Computed values

r2SCAN gives Ba₃CaRhO₆ (#167) a hole mass (in the ab plane) of 5.8 m_e and a hole mass (along c) of 3.0 m_e.

r2SCAN predicts that a neutral In vacancy defect (Vac(In)) in Sm₁₁Ni₄In₉ (#65) (site 8q at 0.15 0.07 0.5, In-rich) (remark: ends as Ni on In's site beside a vacancy of Ni) has a unrelaxed formation energy of 2.37 eV and a change of net moment without 4f moments of 0.0 μB.

PET-MAD-S 1.6 (machine-learned potential) predicts that ZrTa₈Nb₂ (#12) (remark: without LO-TO splitting) has a top optical phonon of 171 cm⁻¹.

r²SCAN with spin–orbit coupling predicts that CoPd₉Au₂ (#123) has a spin magnetisation of 0.29 T.

r2SCAN predicts that TiPd₁₄Ag (#123) has a volume of 15.0 Å³ per atom.

r2SCAN gives L10 VPt(001) (top layer Pt, then V and, on the other side, top layer V, then Pt) a mean surface energy of 2.71 J/m² and a mean tensile surface stress averaged over directions of 0.1 N/m.

PBEsol gives Ge replacing Al (Ge(Al)) in CaAl₂Te₄ (#66) (1 in 12) a substitution energy of 1.37 eV.

r²SCAN+U+rVV10 shifted to the HSE06 gap predicts that Cs₆ZnCoO₅ (#8) has a refractive index at long wavelengths of 1.89, an electronic permittivity of 3.57, a refractive index at 589 nm of 1.96, a birefringence at long wavelengths of 0.052, a birefringence at 589 nm of 0.072 and a Abbe number of 16.